## CsKPaCl6 (P-31c)
r²SCAN+rVV10 results
dNN(Pa–Cl): 2.65 Å
dNN(K–Cl): 3.16 Å
dNN(Cs–Cl): 3.49 Å

## C12H8MnN2O4 (C2/c)
r²SCAN+rVV10 results
conduction-band effective mass: 1.70 m_e

## CaUAs2 (R-3m)
r²SCAN+rVV10 results
elastic shear modulus: 42.8 GPa
Young modulus: 106 GPa
Poisson's ratio ν: 0.24
ρ: 6.87 g cm⁻³
B: 66.5 GPa
elastic anisotropy (universal index): 0.70

## CaSn(BO3)2(10-14) slab (R-3), top layer O, then O and B, from the bulk band edges
HSE06 results
valence band maximum below the vacuum level: 8.28 eV

## Ti3Sn7O20 (Cmmm), Cl incorporated on the O sublattice, Wyckoff position 8o (0.2, 0, 0.3)
HSE06 results
remark: further charges may be stable
ε(+1/0) − Ev: 3.16 eV
Ec − ε(+1/0): 0.54 eV

## CdSc3O (Pm-3m)
r²SCAN+rVV10 results
mean atomic volume: 17.3 Å^3/atom

## rock-salt HfN (Fm-3m), Mn substituting for Hf, 12.5% Mn
r2SCAN results
remark: doubtful: the run may have ended in a false, metastable or unconverged electronic or spin state
D(E) averaged from about 0.4 eV below to about 0.4 eV above EF: 0.406 states/eV per atom
DOS spin polarization near EF: 19.69 %
net spin magnetic moment per cell: 0.878 Bohr magnetons
largest single-site spin moment (m_max): 1.215 Bohr magnetons

## Al4CO4 (Cmc21)
r2SCAN results
ρ: 2.74 g cm⁻³
ΔE vs. competing phases: -2 meV atom⁻¹
cohesive energy: 6.21 eV/atom